First-principles data

AgScSe2 (space group R-3m) / r2SCAN / unit cell volume (hexagonal axes) 316.6 Å³ / number of formula units Z 3
NdAl2BO6 (space group R32) / MACE-MPA-0 (machine-learned potential) (remark: not the ground state) / unit cell volume (hexagonal axes, 30 atoms) 302.1 Å³
monoclinic HfO2 / r2SCAN / unit cell volume 138.5 Å³ / number of atoms in the cell 12 / volume per atom 11.54 Å³
La3Co2Ge4 (space group C2/m) / r2SCAN / unit cell volume 403.4 Å³ / number of atoms in the cell 18
ScInSe3 (space group Cmc2_1) / r2SCAN+rVV10 / unit cell volume (Z = 4) 532.0 Å³
Ca2Pd3Ga (space group R-3m) / SevenNet-0 (machine-learned potential) / unit cell volume (hexagonal axes, Z = 3) 345.3 Å³
SmTiO3Cl (space group C2/m) / r2SCAN / unit cell volume (Z = 4) 372.7 Å³ / volume per atom 15.53 Å³
CsHgSbSe3 (space group Cmcm) / r2SCAN / unit cell volume 770.2 Å³ / number of formula units Z 4 / volume per atom 32.09 Å³
Co2FeSi (space group Pm-3m) / PBEsol / unit cell volume (16 atoms) 169.8 Å³
TaInS2 (space group P-6m2) / PBEsol / unit cell volume 81.01 Å³ / number of formula units Z 1 / volume per atom 20.25 Å³
C16H13FO2S (space group P-1) / r2SCAN+rVV10 / unit cell volume 632.9 Å³ / number of formula units Z 2
YbPt (space group Pm-3m) / PBEsol / unit cell volume (2 atoms) 37.36 Å³
Zr3GaC (space group Cmcm) / PBEsol / unit cell volume (Z = 4) 345.9 Å³ / volume per atom 17.30 Å³
MgCdZn2S4 (space group Pm) / PET-OMAD-S (machine-learned potential) / unit cell volume 170.9 Å³ / number of atoms in the cell 8
D0a NbPt3 / BEEF-vdW / unit cell volume 129.0 Å³ / number of formula units Z 2
Rh2NiAl (space group P4/mmm) / HSE06 / unit cell volume (4 atoms) 50.23 Å³ / volume per atom 12.56 Å³